Calculated properties

## Ca-Ni-Cu compound Ca2Ni2Cu (space group Cmce)
r²SCAN+rVV10 results
unit cell volume: 360.6 Å³
number of atoms in the cell: 20